{"formula": "Y₃TiO₆", "sg": "Ia3̄, no. 206", "xc": "r2SCAN+U", "remark": "the magnetic order is undecided", "magnetic moment [μB per formula unit]": 1.0}
{"formula": "Li₃BeH₅", "sg": "P4̄3m, no. 215", "xc": "r²SCAN", "total magnetic moment [μB per formula unit]": 0.00}
{"formula": "Ba₂GdWO₆", "sg": "C2/m, no. 12", "xc": "r2SCAN+U", "total spin moment [μB per formula unit]": 0.00}
{"formula": "La₂Pd₂S₅", "sg": "Cmcm, no. 63", "xc": "r2SCAN+rVV10", "total magnetic moment per formula unit [μB]": 0.00}
{"formula": "AgCo₄Ni₃", "sg": "P3m1, no. 156", "xc": "GGA-PBEsol", "remark": "another spin order may be lower", "magnetic moment per formula unit [μB]": 8.31}
{"formula": "Mo₁₇SiS₃₆", "sg": "P6̄m2, no. 187", "xc": "HSE06+D3", "remark": "the magnetic order is undecided", "magnetic moment per formula unit [μB]": 0.00}
{"formula": "RuNiCo2", "sg": "P4/mmm", "xc": "GGA-PBEsol", "remark": "another spin order may be lower", "magnetic moment per formula unit [μB]": 3.50}
{"formula": "Sc₂Ni₁₁AuIn₂", "sg": "I4/mmm, no. 139", "xc": "MGGAC", "remark": "another spin order may be lower", "net moment [μB/formula unit]": 2.18}
{"formula": "PtCuZn2", "sg": "Pmmn", "xc": "r²SCAN", "net moment [μB/formula unit]": 0.00}
{"formula": "YZnSn", "sg": "P63/mmc", "xc": "r²SCAN", "net magnetic moment [μB per formula unit]": 0.00}
{"formula": "InS", "sg": "Fm3̄m, no. 225", "xc": "r2SCAN+rVV10", "total spin moment per formula unit [μB]": 0.00}
{"formula": "Na₄Pt₃RhO₈", "sg": "C2/m, no. 12", "xc": "r²SCAN", "net moment m per formula unit [μB]": 0.00}
{"formula": "Ta₃MoNi₂B₄", "sg": "Amm2, no. 38", "xc": "r²SCAN", "total magnetic moment [μB per formula unit]": 0.00}
{"formula": "PbFCl-type NdOCl", "xc": "r2SCAN+rVV10", "remark": "4f moments left out", "magnetic moment per formula unit [μB]": 0.00}
{"formula": "Sr₂N", "sg": "R3̄m, no. 166", "xc": "optB86b-vdW", "net moment m per formula unit [μB]": 0.00}
{"formula": "Ni₂AuZn", "sg": "C2/m, no. 12", "xc": "HISS", "remark": "another spin order may be lower", "magnetic moment per formula unit [μB]": 1.77}
{"formula": "K₄CaPu₃O₈", "sg": "R3̄m, no. 166", "xc": "r²SCAN", "net magnetic moment [μB/formula unit]": 14.00}
{"formula": "Mn₅Ga₆", "sg": "Immm, no. 71", "xc": "TASK", "remark": "another spin order may be lower", "magnetic moment [μB/formula unit]": 16.31}
{"formula": "TiBeSi", "sg": "P6₃/mmc, no. 194", "xc": "r²SCAN", "net moment per formula unit [μB]": 0.00}
{"formula": "Ag₆AuSn", "sg": "Pmm2, no. 25", "xc": "r2SCAN+rVV10", "magnetic moment per formula unit [μB]": 0.00}
{"formula": "La₃Ga₂Sn₂", "sg": "Immm, no. 71", "xc": "r²SCAN", "total magnetic moment [μB/formula unit]": 0.00}
{"formula": "MnPd₂Zn", "sg": "I4/mmm, no. 139", "xc": "r²SCAN", "net moment [μB/formula unit]": 0.00}
{"formula": "Hf₃Ni₄Ge₄", "sg": "Immm, no. 71", "xc": "r²SCAN", "net moment [μB/formula unit]": 0.00}
{"formula": "Co₂Pt₃Al₅", "sg": "Cmmm, no. 65", "xc": "GGA-PBEsol", "remark": "another spin order may be lower", "total magnetic moment [μB per formula unit]": 1.27}